First-principles data

| formula | space group | method | result |
|---|---|---|---|
| La8IrAg2 | C2/m | r²SCAN | plasma frequency 2.30 eV; rms Fermi velocity 2.53 ×10⁵ m/s; resistivity times mean free path 25.6 ×10⁻¹⁶ Ω m²; lowest plasma frequency 2.00 eV; highest plasma frequency 2.54 eV; resistivity times mean free path along best axis 22.0 ×10⁻¹⁶ Ω m² |
| rhombohedral intermetallic Sc4Zn3Sn | R-3m | r²SCAN | plasma frequency 2.57 eV; rms Fermi velocity 2.65 ×10⁵ m/s; resistivity times mean free path 22.6 ×10⁻¹⁶ Ω m²; lowest plasma frequency 2.04 eV; highest plasma frequency 2.80 eV; resistivity times mean free path along best axis 19.6 ×10⁻¹⁶ Ω m² |
| orthorhombic intermetallic HfRh2Sn2 | Pmmn | r²SCAN | plasma frequency 3.76 eV; rms Fermi velocity 5.10 ×10⁵ m/s; resistivity times mean free path 18.7 ×10⁻¹⁶ Ω m²; lowest plasma frequency 1.81 eV; highest plasma frequency 4.51 eV; resistivity times mean free path along best axis 13.1 ×10⁻¹⁶ Ω m² |
| cubic intermetallic TaMoMn4 | F-43m | r²SCAN | plasma frequency 1.70 eV; rms Fermi velocity 1.22 ×10⁵ m/s; resistivity times mean free path 22.6 ×10⁻¹⁶ Ω m² |
| tetragonal As1 Dy1 O1 Ru1 | P4/nmm | r²SCAN | plasma frequency 2.83 eV; rms Fermi velocity 4.63 ×10⁵ m/s; resistivity times mean free path 29.4 ×10⁻¹⁶ Ω m²; lowest plasma frequency 0.42 eV; highest plasma frequency 3.46 eV; resistivity times mean free path along best axis 19.8 ×10⁻¹⁶ Ω m² |
| trigonal silver indium oxide Ag5In2O6 | P-31m | r²SCAN | plasma frequency 1.93 eV; rms Fermi velocity 2.02 ×10⁵ m/s; resistivity times mean free path 29.0 ×10⁻¹⁶ Ω m²; lowest plasma frequency 1.78 eV; highest plasma frequency 2.00 eV; resistivity times mean free path along best axis 27.5 ×10⁻¹⁶ Ω m² |
| tetragonal calcium palladium platinum silicide Ca2Pd3PtSi4 | P-4m2 | r²SCAN | plasma frequency 5.20 eV; rms Fermi velocity 6.65 ×10⁵ m/s; resistivity times mean free path 12.5 ×10⁻¹⁶ Ω m²; lowest plasma frequency 3.64 eV; highest plasma frequency 5.83 eV; resistivity times mean free path along best axis 9.66 ×10⁻¹⁶ Ω m² |
| tetragonal intermetallic BaAu2GaSn | P4/nmm | r²SCAN | plasma frequency 4.59 eV; rms Fermi velocity 6.47 ×10⁵ m/s; resistivity times mean free path 16.1 ×10⁻¹⁶ Ω m²; lowest plasma frequency 3.86 eV; highest plasma frequency 4.92 eV; resistivity times mean free path along best axis 13.3 ×10⁻¹⁶ Ω m² |
| orthorhombic intermetallic Sr3Ca3Au4 | Amm2 | r²SCAN | plasma frequency 2.89 eV; rms Fermi velocity 3.73 ×10⁵ m/s; resistivity times mean free path 23.4 ×10⁻¹⁶ Ω m²; lowest plasma frequency 2.69 eV; highest plasma frequency 3.11 eV; resistivity times mean free path along best axis 21.0 ×10⁻¹⁶ Ω m² |
| monoclinic intermetallic Nb4WRh | P2/m | r²SCAN | plasma frequency 4.00 eV; rms Fermi velocity 3.71 ×10⁵ m/s; resistivity times mean free path 12.6 ×10⁻¹⁶ Ω m²; lowest plasma frequency 3.70 eV; highest plasma frequency 4.15 eV; resistivity times mean free path along best axis 11.7 ×10⁻¹⁶ Ω m² |
| Heusler TiMnCo2 | Fm-3m | r²SCAN | plasma frequency 3.72 eV; rms Fermi velocity 4.32 ×10⁵ m/s; resistivity times mean free path 16.4 ×10⁻¹⁶ Ω m²; spin polarisation of current 94 % |
| rhombohedral scandium iridium silicide ScIr3Si7 | R-3c | r²SCAN | plasma frequency 0.72 eV; rms Fermi velocity 2.81 ×10⁵ m/s; resistivity times mean free path 288 ×10⁻¹⁶ Ω m²; lowest plasma frequency 0.66 eV; highest plasma frequency 0.75 eV; resistivity times mean free path along best axis 260 ×10⁻¹⁶ Ω m² |
| tetragonal intermetallic Ta3Cr | P4/mmm | r²SCAN | plasma frequency 6.42 eV; rms Fermi velocity 5.03 ×10⁵ m/s; resistivity times mean free path 6.32 ×10⁻¹⁶ Ω m²; lowest plasma frequency 4.72 eV; highest plasma frequency 7.12 eV; resistivity times mean free path along best axis 5.09 ×10⁻¹⁶ Ω m² |
| NiPdP | P-62m | r²SCAN | plasma frequency 3.90 eV; rms Fermi velocity 3.41 ×10⁵ m/s; resistivity times mean free path 12.6 ×10⁻¹⁶ Ω m²; lowest plasma frequency 3.85 eV; highest plasma frequency 3.92 eV; resistivity times mean free path along best axis 12.4 ×10⁻¹⁶ Ω m² |
| Re2Al | I4/mmm | r²SCAN | plasma frequency 4.86 eV; rms Fermi velocity 5.27 ×10⁵ m/s; resistivity times mean free path 12.0 ×10⁻¹⁶ Ω m²; lowest plasma frequency 4.37 eV; highest plasma frequency 5.09 eV; resistivity times mean free path along best axis 11.3 ×10⁻¹⁶ Ω m² |
| monoclinic intermetallic V3Cr7 | C2/m | r²SCAN | plasma frequency 4.23 eV; rms Fermi velocity 3.64 ×10⁵ m/s; resistivity times mean free path 12.2 ×10⁻¹⁶ Ω m²; lowest plasma frequency 3.95 eV; highest plasma frequency 4.44 eV; resistivity times mean free path along best axis 11.1 ×10⁻¹⁶ Ω m² |